formula, symmetry, theory, result
orthorhombic K2Li14Pb3O14, "Immm, No. 71", r²SCAN, K-site V_zz -1.30 ×10²¹ V/m²; potassium electric field gradient (EFG) asymmetry parameter 0.63; absolute value of the nuclear quadrupole coupling constant of potassium 1.90 MHz; highest-frequency K NQR line 1.01 MHz
rhombohedral In3Al2F9, "R-3c, No. 167", r²SCAN, In-site V_zz 4.45 ×10²¹ V/m²; indium electric field gradient (EFG) asymmetry parameter 0.75; absolute value of the nuclear quadrupole coupling constant of indium 83.1 MHz; highest-frequency In NQR line 13.2 MHz; Al-site V_zz 0.48 ×10²¹ V/m²; aluminum electric field gradient (EFG) asymmetry parameter 0.00